Within DFT (r2SCAN), Ti3Ta4W2 (P-1) is found to have a ⟨q_Bader⟩(Ti) of 0.96 e, a ⟨q_Bader⟩(Ta) of -0.07 e and a ⟨q_Bader⟩(W) of -1.31 e.

Within DFT (r2SCAN), Rh6AuGa5 (Cmmm) is found to have a ⟨q_Bader⟩(Rh) of -0.52 e, a ⟨q_Bader⟩(Au) of -0.35 e and a ⟨q_Bader⟩(Ga) of 0.69 e.

Within DFT (r2SCAN), Mg2NiAl3 (#194) is found to have a ⟨q_Bader⟩(Mg) of 1.58 e, a ⟨q_Bader⟩(Ni) of -3.01 e and a ⟨q_Bader⟩(Al) of -0.05 e.

C2H4N4O3S (#14) was studied in r2SCAN+rVV10, where its ⟨q_Bader⟩(C) equals 0.78 e, its ⟨q_Bader⟩(H) equals 0.45 e, its ⟨q_Bader⟩(O) equals -0.58 e, its ⟨q_Bader⟩(N) equals -0.52 e and its ⟨q_Bader⟩(S) equals 0.44 e.

CsCl-type MgPd (Pm-3m) was studied in DFT (r2SCAN), where its ⟨q_Bader⟩(Mg) equals 1.58 e and its ⟨q_Bader⟩(Pd) equals -1.58 e.

Within DFT (r2SCAN), Pd5Au2Al (#139) is found to have a ⟨q_Bader⟩(Pd) of -0.32 e, a ⟨q_Bader⟩(Au) of -0.11 e and a ⟨q_Bader⟩(Al) of 1.81 e.

NiPdPuO6 (#163) was studied in r2SCAN+U, where its ⟨q_Bader⟩(Ni) equals 1.44 e, its ⟨q_Bader⟩(Pd) equals 1.47 e, its ⟨q_Bader⟩(Pu) equals 2.65 e and its ⟨q_Bader⟩(O) equals -0.93 e.

K2BiIO6 (#225) was studied in DFT (r2SCAN), where its ⟨q_Bader⟩(K) equals 0.86 e, its ⟨q_Bader⟩(Bi) equals 2.16 e, its ⟨q_Bader⟩(I) equals 3.62 e and its ⟨q_Bader⟩(O) equals -1.25 e.

Within DFT (r2SCAN), Ta4MoCr (#123) is found to have a ⟨q_Bader⟩(Ta) of 0.22 e, a ⟨q_Bader⟩(Mo) of -0.61 e and a ⟨q_Bader⟩(Cr) of -0.27 e.

CaNi3Ge2 (#194) was studied in DFT (r2SCAN), where its ⟨q_Bader⟩(Ca) equals 1.41 e, its ⟨q_Bader⟩(Ni) equals -0.24 e and its ⟨q_Bader⟩(Ge) equals -0.35 e.

Within DFT (r2SCAN), ordered LaOBr0.25Cl0.75 (#99) is found to have a ⟨q_Bader⟩(La) of 2.12 e, a ⟨q_Bader⟩(O) of -1.34 e, a ⟨q_Bader⟩(Br) of -0.75 e and a ⟨q_Bader⟩(Cl) of -0.79 e.

YPt2O6 (P-31m) was studied in DFT (r2SCAN), where its ⟨q_Bader⟩(Y) equals 2.33 e, its ⟨q_Bader⟩(Pt) equals 1.75 e and its ⟨q_Bader⟩(O) equals -0.97 e.

Within DFT (r2SCAN), Sc4Pt2Al (#166) is found to have a ⟨q_Bader⟩(Sc) of 1.54 e, a ⟨q_Bader⟩(Pt) of -2.87 e and a ⟨q_Bader⟩(Al) of -0.41 e.

Sc8C3NSe3 (#166) was studied in DFT (r2SCAN), where its ⟨q_Bader⟩(Sc) equals 1.65 e, its ⟨q_Bader⟩(C) equals -2.34 e, its ⟨q_Bader⟩(N) equals -1.93 e and its ⟨q_Bader⟩(Se) equals -1.43 e.

CsInThBr6 (#163) was studied in r2SCAN+rVV10, where its ⟨q_Bader⟩(Cs) equals 0.87 e, its ⟨q_Bader⟩(In) equals 0.79 e, its ⟨q_Bader⟩(Th) equals 2.45 e and its ⟨q_Bader⟩(Br) equals -0.68 e.

Within DFT (r2SCAN), Y2MgIr4Si3 (#115) is found to have a ⟨q_Bader⟩(Y) of 1.83 e, a ⟨q_Bader⟩(Mg) of 1.57 e, a ⟨q_Bader⟩(Ir) of -1.98 e and a ⟨q_Bader⟩(Si) of 0.89 e.

Within r2SCAN+rVV10, Rb3NdDy2S6 (C2/m) is found to have a ⟨q_Bader⟩(Rb) of 0.80 e, a ⟨q_Bader⟩(Nd) of 1.96 e, a ⟨q_Bader⟩(Dy) of 1.97 e and a ⟨q_Bader⟩(S) of -1.38 e.

CuTa4Te4Se4 (#216) was studied in DFT (r2SCAN), where its ⟨q_Bader⟩(Cu) equals 0.19 e, its ⟨q_Bader⟩(Ta) equals 1.43 e, its ⟨q_Bader⟩(Te) equals -0.61 e and its ⟨q_Bader⟩(Se) equals -0.87 e.

Within DFT (r2SCAN), BaNi2In9 (P6/mmm) is found to have a ⟨q_Bader⟩(Ba) of 1.27 e, a ⟨q_Bader⟩(Ni) of -0.54 e and a ⟨q_Bader⟩(In) of -0.02 e.

La3Mg2Zn7 (#166) was studied in DFT (r2SCAN), where its ⟨q_Bader⟩(La) equals 1.18 e, its ⟨q_Bader⟩(Mg) equals 1.40 e and its ⟨q_Bader⟩(Zn) equals -0.91 e.

Within r2SCAN+rVV10, ZnScInTe3 (#11) is found to have a ⟨q_Bader⟩(Zn) of 0.52 e, a ⟨q_Bader⟩(Sc) of 1.68 e, a ⟨q_Bader⟩(In) of 0.58 e and a ⟨q_Bader⟩(Te) of -0.93 e.

Within DFT (r2SCAN), YMg3Sn6 (#11) is found to have a ⟨q_Bader⟩(Y) of 1.53 e, a ⟨q_Bader⟩(Mg) of 1.47 e and a ⟨q_Bader⟩(Sn) of -0.99 e.

C18H48GeSi4 (#146) was studied in r2SCAN+rVV10, where its ⟨q_Bader⟩(Ge) equals 1.02 e, its ⟨q_Bader⟩(Si) equals 1.63 e, its ⟨q_Bader⟩(C) equals -0.44 e and its ⟨q_Bader⟩(H) equals 0.01 e.

Within DFT (r2SCAN), TaMoPt2 (#123) is found to have a ⟨q_Bader⟩(Ta) of 1.41 e, a ⟨q_Bader⟩(Mo) of 0.58 e and a ⟨q_Bader⟩(Pt) of -0.99 e.

Within DFT (r2SCAN), Ba2EuV2O8 (R-3m) is found to have a ⟨q_Bader⟩(Ba) of 1.62 e, a ⟨q_Bader⟩(Eu) of 1.74 e, a ⟨q_Bader⟩(V) of 2.22 e and a ⟨q_Bader⟩(O) of -1.18 e.

Sr3ZnGe2O8 (#164) was studied in DFT (r2SCAN), where its ⟨q_Bader⟩(Sr) equals 1.64 e, its ⟨q_Bader⟩(Zn) equals 1.43 e, its ⟨q_Bader⟩(Ge) equals 2.40 e and its ⟨q_Bader⟩(O) equals -1.39 e.

C12H12Cl6Cu2Zr (#11) was studied in r2SCAN+rVV10, where its ⟨q_Bader⟩(Zr) equals 2.41 e, its ⟨q_Bader⟩(Cu) equals 0.70 e, its ⟨q_Bader⟩(C) equals -0.07 e, its ⟨q_Bader⟩(H) equals 0.07 e and its ⟨q_Bader⟩(Cl) equals -0.64 e.

Within DFT (r2SCAN), La2Au3Ga4Sn (#115) is found to have a ⟨q_Bader⟩(La) of 1.59 e, a ⟨q_Bader⟩(Au) of -1.26 e, a ⟨q_Bader⟩(Ga) of 0.17 e and a ⟨q_Bader⟩(Sn) of -0.09 e.

Within DFT (r2SCAN), TiNiRuPt (#47) is found to have a ⟨q_Bader⟩(Ti) of 1.55 e, a ⟨q_Bader⟩(Ni) of -0.07 e, a ⟨q_Bader⟩(Ru) of -0.40 e and a ⟨q_Bader⟩(Pt) of -1.07 e.

SbI3Br2Cl6 (#2) was studied in r2SCAN+rVV10, where its ⟨q_Bader⟩(Sb) equals 2.34 e, its ⟨q_Bader⟩(I) equals 0.35 e, its ⟨q_Bader⟩(Br) equals -0.19 e and its ⟨q_Bader⟩(Cl) equals -0.51 e.

Nb3AsN (#63) was studied in DFT (r2SCAN), where its ⟨q_Bader⟩(Nb) equals 1.08 e, its ⟨q_Bader⟩(As) equals -1.47 e and its ⟨q_Bader⟩(N) equals -1.77 e.

Y2In2Ga (#12) was studied in DFT (r2SCAN), where its ⟨q_Bader⟩(Y) equals 1.53 e, its ⟨q_Bader⟩(In) equals -1.04 e and its ⟨q_Bader⟩(Ga) equals -0.97 e.